Computed values

[PBEsol+SOC] Fe₂Mn₅(001) surface (C2/c), film thickness 6.2 Å (remark: doubtful): density of states within about 0.2 eV of the Fermi level = 1.309 states/eV per atom, largest spin moment on one atom = 3.035 μB, largest orbital moment on one atom, in size = 0.055 μB
[r²SCAN+rVV10] La6Bi2PTe3 (C2/m): plasma frequency = 2.33 eV, rms Fermi velocity = 4.05 ×10⁵ m/s, resistivity times mean free path = 39.4 ×10⁻¹⁶ Ω m², lowest plasma frequency = 1.99 eV, highest plasma frequency = 2.57 eV, resistivity times mean free path along best axis = 32.0 ×10⁻¹⁶ Ω m²